Compound & Symmetry & Functional & Total moment μ_tot [μB per formula unit] \\
\hline
orthorhombic AsBrF2 & Pca21 & r²SCAN+D4 & 0.00 \\